We ran DFT (r2SCAN) on BaSi(BO3)2 in R-3, rhombohedral (evaluated at temperature T = 300 K) and found that its median group velocity v_g of the heat carriers in the direction of maximum thermal conductivity is 3.0 km s⁻¹ and its median lifetime of heat-carrying phonons along the direction of highest thermal conductivity is 3.2 ps.

When Sr3MnAs3 in Pnma, orthorhombic (evaluated at temperature T = 300 K) is calculated with r2SCAN+rVV10, the median group velocity v_g of the heat carriers in the direction of maximum thermal conductivity is 1.5 km s⁻¹ and the median lifetime of heat-carrying phonons along the direction of highest thermal conductivity is 6.4 ps.

We ran r2SCAN+rVV10 on CuPdF4 in P21/c, monoclinic (evaluated at temperature T = 300 K) and found that its median group velocity v_g of the heat carriers in the direction of maximum thermal conductivity is 2.0 km s⁻¹ and its median lifetime of heat-carrying phonons along the direction of highest thermal conductivity is 3.1 ps.

We ran r2SCAN+rVV10 on MgGa2Te4 in P-42m (at 300 K) and found that its median group velocity v_g of the heat carriers in the direction of maximum thermal conductivity is 1.3 km s⁻¹ and its median lifetime of heat-carrying phonons along the direction of highest thermal conductivity is 29 ps.

We ran DFT (r2SCAN) on K2Pd(SO4)2 in P-1, triclinic (evaluated at temperature T = 300 K) and found that its median group velocity v_g of the heat carriers in the direction of maximum thermal conductivity is 2.1 km s⁻¹.

We ran DFT (r2SCAN) on Li2Ba2US5 in C2/m, monoclinic (evaluated at temperature T = 600 K) and found that its median speed of heat-carrying phonons along the lowest-κ direction is 1.2 km s⁻¹ and its κ-weighted median phonon lifetime for transport along the least conductive direction is 8.9 ps.

When beta-Y2NCl3 in C2/m (at 600 K) is calculated with DFT (r2SCAN), the median group velocity v_g of the heat carriers in the direction of maximum thermal conductivity is 2.2 km s⁻¹ and the median lifetime of heat-carrying phonons along the direction of highest thermal conductivity is 3.2 ps.

When lepidocrocite (FeO(OH)) in Cmc21, orthorhombic (evaluated at temperature T = 600 K) is calculated with r2SCAN+U+rVV10, the median group velocity v_g of the heat carriers in the direction of maximum thermal conductivity is 3.6 km s⁻¹ and the median lifetime of heat-carrying phonons along the direction of highest thermal conductivity is 5.3 ps.